Calculated properties

Q: What does LDA give for ZrMoC2 (P-6m2)?
A: The near-Fermi-level density of states (DOS, window half-width ≈ 0.2 eV) is 0.197 states/eV per atom and the avg. Fermi velocity vF is 4.423 10⁵ m/s.

Q: What does LDA give for a 2D form of hexagonal Ni2 Sb1 Te2 (P63/mmc, hexagonal) (1 ML)?
A: The near-Fermi-level density of states (DOS, window half-width ≈ 0.2 eV) is 0.468 states/eV per atom.

Q: What does PBE give for hexagonal Cu1 Rh3 (P-6m2, hexagonal)?
A: The near-Fermi-level density of states (DOS, window half-width ≈ 0.2 eV) is 1.556 states/eV per atom and the avg. Fermi velocity vF is 2.972 10⁵ m/s.

Q: What does r2SCAN give for purple plague (AuAl2) (Fm-3m, cubic) (ε_biax = +2% in the (001) plane)?
A: The near-Fermi-level density of states (DOS, window half-width ≈ 0.2 eV) is 0.293 states/eV per atom, the avg. Fermi velocity vF is 10.92 10⁵ m/s, the direction-averaged Drude plasma frequency is 7.612 eV, the ωp (basal plane) is 7.702 eV, the c-axis unscreened plasma energy is 7.428 eV and the mean ρ0 × λ over crystal directions is 10.38 10⁻¹⁶ Ω m².

Task: estimate the MS2 result for hexagonal Nb1 S1 (P-6m2, hexagonal).
Answer: near-Fermi-level density of states (DOS, window half-width ≈ 0.2 eV) 0.626 states/eV per atom and avg. Fermi velocity vF 5.832 10⁵ m/s

Task: estimate the LAK result for orthorhombic Bi3 Lu3 Pd1 Pt2 (Imm2, orthorhombic) (remark: doubtful).
Answer: near-Fermi-level density of states (DOS, window half-width ≈ 0.2 eV) 0.021 states/eV per atom

Task: estimate the r2SCAN result for tetragonal In (I4/mmm, tetragonal) ([100] axis strained uniaxially by +1%).
Answer: near-Fermi-level density of states (DOS, window half-width ≈ 0.2 eV) 0.424 states/eV per atom, avg. Fermi velocity vF 15.71 10⁵ m/s and uniaxial normal stress (compression negative) -0.079 GPa

Q: What does LAK give for cubic Cu1 Hg3 (Fm-3m, cubic)?
A: The near-Fermi-level density of states (DOS, window half-width ≈ 0.2 eV) is 0.283 states/eV per atom, the avg. Fermi velocity vF is 7.542 10⁵ m/s and the relative total energy (Pm-3m phase taken as zero) is -12.07 meV/atom.

Task: estimate the r2SCAN result for hexagonal C2 F1 Mg2 Mo1 (P-6m2, hexagonal) (cell parameters taken from Mg2MoN2F).
Answer: near-Fermi-level density of states (DOS, window half-width ≈ 0.2 eV) 0.450 states/eV per atom

Task: estimate the r2SCAN result for HfRhCoAl (P4mm) (on the lattice of TiRhCoAl).
Answer: near-Fermi-level density of states (DOS, window half-width ≈ 0.2 eV) 0.507 states/eV per atom and avg. Fermi velocity vF 3.677 10⁵ m/s

Q: What does PBE give for AlB2-type ZrB2 ([11-20] axis strained uniaxially by +1.6%)?
A: The near-Fermi-level density of states (DOS, window half-width ≈ 0.2 eV) is 0.102 states/eV per atom, the strain energy is 4.147 meV/atom and the uniaxial normal stress (compression negative) is 8.175 GPa.

Task: estimate the RPBE result for tetragonal C4 Nb2 Ta1 Ti1 (I-4m2, tetragonal).
Answer: near-Fermi-level density of states (DOS, window half-width ≈ 0.2 eV) 0.328 states/eV per atom